crystal & symmetry & system & functional & Λ_median of heat-carrying phonons [nm] & κ-weighted median phonon speed [km s⁻¹] & τ_median of heat-conducting phonons [ps] \\
\hline
Y5Ru2O12 & C2/m & at 300 K & r²SCAN & 72 & 3.5 & 18 \\
SnGaZnSb₃ & No. 44 & at a temperature of 300 K & r2SCAN+rVV10 & 150 & 2.0 & 76 \\
Na2Co(SeO4)2·2H2O & P-1 & at 300 K & r2SCAN+U & 10 & 2.6 & 3.8 \\
In₃Se₄ & No. 166 & at a temperature of 300 K & r2SCAN+rVV10 & 4.0 & 1.5 & 2.7 \\
tricalcium tungstate & No. 148 & at a temperature of 300 K & r²SCAN & 57 & 3.0 & 18 \\
SnB4S7 & Pmn21 & at 600 K & r²SCAN & 6.1 & 2.6 & 3.7 \\
CaAs₂O₆ & No. 193 & at a temperature of 300 K & r²SCAN & 54 & 4.0 & 14 \\
TiCa₆O₈ & No. 225 & at a temperature of 300 K & r²SCAN & 56 & 4.5 & 10 \\
DyCsS₂ & No. 166 & at a temperature of 300 K & r2SCAN+rVV10 & 28 & 1.9 & 13 \\
PdZnMgF₆ & No. 163 & at a temperature of 300 K & r²SCAN & 41 & 2.7 & 11 \\
Ca₃SrF₈ & No. 221 & at a temperature of 300 K & r²SCAN & 15 & 3.1 & 4.3 \\
NiGeF₆ & No. 163 & at a temperature of 300 K & r2SCAN+U & 36 & 2.8 & 11 \\
Ti₂MnGeO₆ & No. 146 & at a temperature of 300 K & r2SCAN+U & 6.2 & 2.9 & 1.7 \\
BiGa₂AlB₄O₁₂ & No. 5 & at a temperature of 300 K & r²SCAN & 20 & 2.7 & 9.6 \\
zircon-type bismuth orthovanadate & - & at a temperature of 300 K & r²SCAN & 3.8 & 2.2 & 1.5 \\
Sr2GdSbO6 & P21/c & at 300 K & r²SCAN & 29 & 2.9 & 8.3 \\